{"formula": "a-SiMgON (29.7 at.% Si, 7.9 at.% Mg, 52.4 at.% O and 10 at.% N)", "xc": "r2SCAN+rVV10", "remark": "a learned potential made the glass; this method failed its lab check; its conductivities tend to be low", "thermal conductivity at 300 K from Allen-Feldman theory [W/mK]": 0.993, "thermal diffusivity D at T = 300 K [mm²/s]": 0.512}
{"formula": "YMoGe", "sg": "Pnma", "xc": "r2SCAN", "bare plasma frequency ωpl [eV]": 2.93, "rms Fermi velocity ⟨v_F²⟩^(1/2) [×10⁵ m/s]": 3.89, "ρ0λ product [×10⁻¹⁶ Ω m²]": 22.9, "ħω_p,min [eV]": 2.34, "maximum plasma frequency [eV]": 3.65, "best-axis ρλ [×10⁻¹⁶ Ω m²]": 14.6}
{"formula": "BaRh6B4", "sg": "P6/mmm", "xc": "r2SCAN", "real part of the dielectric function at 633 nm": -1.8, "imaginary part of the relative permittivity at 633 nm": 17}
{"formula": "Br₅Li₂Tl₃", "sg": "Immm", "xc": "r2SCAN+rVV10", "effective mass of electrons along the crystallographic b axis [m_0]": 0.23, "electron effective mass along the a axis [m_0]": 0.39}
{"formula": "EuGe", "sg": "Cmcm", "xc": "r2SCAN", "europium electric field gradient (Vzz) [×10²¹ V/m²]": -3.44, "asymmetry parameter η of the Eu EFG tensor": 0.30, "absolute value of eQV_zz/h at the europium nucleus [MHz]": 75.0, "highest pure quadrupole resonance frequency of europium [MHz]": 22.1, "germanium electric field gradient (Vzz) [×10²¹ V/m²]": -10.9, "asymmetry parameter η of the Ge EFG tensor": 0.62}
{"formula": "BiNiCrO5", "sg": "P-1", "xc": "r2SCAN+U", "electron density-of-states effective mass [m_0]": 3.2, "Nc at 300 K [per cm³]": 1.4e+20, "energy of the next same-spin conduction band above the lowest conduction band [eV]": 0.27, "energy of the opposite-spin conduction band minimum above the CBM [eV]": 0.94, "hole eff. mass [m_0]": 3.7, "mdh* [m_0]": 3.6}
{"formula": "ordered YAs₀.₅P₀.₅", "sg": "R3̄m", "xc": "r2SCAN", "imaginary part of the interband dielectric function at 3 eV": 8.9, "imaginary part of the interband dielectric function at 5 eV": 8.8}
{"formula": "Pm-3m FeRh(110) on P-3m1 MgBe2N2(10-11)", "xc": "r2SCAN+rVV10 with HSE06 band edges", "remark": "this method failed a lab check: a barrier's change between two metals on one substrate", "electron barrier height [eV]": 3.60, "hole barrier height [eV]": 1.83}
{"formula": "sapphire (aluminum oxide)", "case": "pair made of a La-on-Al substitution and an Y-on-Al substitution", "xc": "HSE06", "pair binding energy (isolated defects minus complex) for p-type limit, EF = Ev [eV]": 0.01, "pair binding energy (isolated defects minus complex) for EF = Ev + Eg/2 [eV]": 0.16, "pair binding energy (isolated defects minus complex) for neutral defects [eV]": 0.16}
{"formula": "ZnAl₂Se₄(100) with an Ac(100) overlayer", "xc": "r2SCAN+rVV10", "closest atomic contact across the interface [angstrom]": 3.07, "interface dipole [eV]": -2.13}
{"formula": "Ni₂Ge (dinickel germanide)", "sg": "P6̄2m", "case": "biaxially strained by +2% in the (0001) plane", "xc": "r2SCAN", "V/N [A^3/atom]": 12}
{"formula": "CrMnNb₂", "sg": "P4/mmm", "xc": "r2SCAN", "local magnetic moment on Nb [μ_B]": -0.27, "local magnetic moment on Cr [μ_B]": 0.86, "local magnetic moment on Mn [μ_B]": 0.46}
{"formula": "CaCu2Al2", "sg": "I4/mmm", "xc": "r2SCAN", "ρλ product along the least favorable axis [×10⁻¹⁶ Ω m²]": 10.1}
{"formula": "AgBaNpO₅", "sg": "C2/c", "xc": "r2SCAN", "energy separation to the next conduction band [eV]": 0.00, "hole eff. mass [m_0]": 4.0, "mdh* [m_0]": 6.1, "effective density of states at the valence band edge at 300 K [per cm³]": 3.8e+20, "VB1–VB2 splitting [eV]": 0.04}
{"formula": "AgMgPdSc", "sg": "F4̄3m", "xc": "r2SCAN", "CIELAB lightness L*": 73, "CIE a*": 8, "b* value": 8, "CIELAB chroma": 11}
{"formula": "InNi₃P₅", "sg": "Pmn2₁", "xc": "r2SCAN+rVV10", "E_form [eV per atom]": -0.4}